Simulation summary

Crystal & Space group & System & Theory & Remark & Result \\
\hline
LaRu₂Si₂N & I4/mmm & under uniaxial strain of +1.5% in the [110] direction & DFT-r2SCAN & - & volume 16 Å³/atom \\
RhSb/InAlAs₂(001) interface & - & - & DFT-r2SCAN & - & interface energy 0.86 J/m² \\
film of cubic LaAlO₃(110) on cubic Cs₂PbCl₆(110) & - & - & r2SCAN+rVV10 & - & work of separation 0.42 J/m²; shortest distance across 2.72 Å; interface dipole 0.49 eV \\
C₁₆H₁₆BeN₂O₃ & P1̄ & - & r2SCAN+rVV10 & - & field gradient Vzz (Be) -0.167 ×10²¹ V/m²; field gradient's asymmetry (Be) 0.21; quadrupole coupling size (Be) 0.213 MHz; highest NQR line (Be) 0.108 MHz \\
Zr3Zn3N & Fd-3m & - & DFT-r2SCAN & - & formation energy -0.8 eV/atom \\
CoSi(110)–Ni(001) interface & - & - & r2SCAN+rVV10 & this method failed its lab check & work of separation 4.28 J/m²; work of adhesion (at most twice the metal's surface energy) 4.28 J/m²; contact angle 62 degrees \\
film of hexagonal Ru(0001) on trigonal ZrTe₂(0001) & - & - & r2SCAN+rVV10 & - & work of separation 1.54 J/m²; shortest distance across 2.60 Å; contact potential 0.192 eV \\
SnSb₂Te₄ & R3̄m & thallium-for-tin substitution, substitution level 1/4 & optB88-vdW & - & computed widest gap near the Fermi level 0.253 eV; computed gap between filled and empty levels 0.000 eV \\
NbNi2TeSe2 & P21/m & - & r2SCAN+rVV10 & - & interband ε2 (0.5 eV) 24; interband ε2 (0.75 eV) 13; interband ε2 (1 eV) 10; interband ε2 (1.25 eV) 11; interband ε2 (1.5 eV) 13; interband ε2 (2 eV) 12 \\
RbCaSbCl₆ & P312 & - & DFT-HSE06 & - & formation energy -1.7 eV/atom \\
V₆MnGe & P4/mmm & - & DFT-r2SCAN & - & bulk modulus 153 GPa \\
La2MnN3 & P1 & - & DFT-r2SCAN & - & magnetisation 0.19 T; spin polarisation at Fermi level 100 % \\